Within HSE06, a neutral S-on-Te antisite (site 4 of 6) in Cd8SSeTe6 [R3m] (48-atom cell) is found to have an average outward displacement of the defect's nearest neighbors of -0.223 Å and a largest atomic shift in the host crystal of 0.227 Å. A neutral Mo-on-Se antisite defect (Mo_Se) (site 4 of 4) in Mo2WNbSe8 [Imm2, No. 44] (supercell of 24 atoms) was studied in r2SCAN+rVV10, where its average outward displacement of the defect's nearest neighbors equals -0.028 Å and its largest atomic shift in the host crystal equals 0.264 Å. A neutral Ba vacancy (V_Ba) in Ga4Pd3Ba [P4/mmm, No. 123] (supercell of 32 atoms) was studied in r2SCAN, where its average outward displacement of the defect's nearest neighbors equals -0.034 Å and its largest atomic shift in the host crystal equals 0.059 Å. Within r2SCAN, a neutral Co vacancy (V_Co) in PtCoW2 [I4/mmm, No. 139] (supercell of 36 atoms) is found to have an average outward displacement of the defect's nearest neighbors of -0.005 Å and a largest atomic shift in the host crystal of 0.045 Å. A neutral Y vacancy (V_Y) (site 3 of 3) in LuY3La2O9 [P3m1, No. 156] (supercell of 45 atoms) was studied in r2SCAN, where its average outward displacement of the defect's nearest neighbors equals 0.258 Å and its largest atomic shift in the host crystal equals 0.796 Å. Within r2SCAN, a neutral In vacancy (site 3 of 8) in In8P3As5 [R3m] (48-atom cell) is found to have an average outward displacement of the defect's nearest neighbors of -0.070 Å and a largest atomic shift in the host crystal of 0.122 Å. A neutral F vacancy (V_F) in CuAgF6 [P312, No. 149] (supercell of 24 atoms) was studied in r2SCAN, where its average outward displacement of the defect's nearest neighbors equals 0.081 Å and its largest atomic shift in the host crystal equals 0.304 Å. Within r2SCAN, a neutral P-on-Sb antisite defect (P_Sb) (site 1 of 3) in Ga3In3PSb5 [Pmm2, No. 25] (supercell of 24 atoms) is found to have an average outward displacement of the defect's nearest neighbors of -0.205 Å and a largest atomic shift in the host crystal of 0.221 Å. Within r2SCAN, a neutral S-on-Te antisite defect (S_Te) (site 1 of 6) in Zn2Cd5STe6 [P1, No. 1] (supercell of 28 atoms) is found to have an average outward displacement of the defect's nearest neighbors of -0.226 Å and a largest atomic shift in the host crystal of 0.257 Å. Within r2SCAN, a neutral vanadium vacancy (Vac_V) in Mn3V2Ta [P4/mmm, No. 123] (supercell of 24 atoms) (remark: doubtful) is found to have an average outward displacement of the defect's nearest neighbors of -0.024 Å and a largest atomic shift in the host crystal of 0.059 Å. A neutral Ga vacancy (V_Ga) in GaIn3S3Se3 [R3, No. 146] (supercell of 40 atoms) was studied in r2SCAN, where its average outward displacement of the defect's nearest neighbors equals 0.001 Å and its largest atomic shift in the host crystal equals 0.198 Å. Within r2SCAN, a neutral Ba vacancy (V_Ba) in CoFeBaP2 [I-4m2, No. 119] (supercell of 25 atoms) is found to have an average outward displacement of the defect's nearest neighbors of -0.037 Å and a largest atomic shift in the host crystal of 0.220 Å. A neutral Ge vacancy (next to 2 Ge and 2 Si) in GeSi2 [Fmmm] (60-atom cell) was studied in PBEsol, where its average outward displacement of the defect's nearest neighbors equals -0.334 Å and its largest atomic shift in the host crystal equals 0.541 Å. Within r2SCAN, a neutral C vacancy (V_C) in RuWHfC [P-6m2, No. 187] (supercell of 32 atoms) is found to have an average outward displacement of the defect's nearest neighbors of 0.034 Å and a largest atomic shift in the host crystal of 0.055 Å.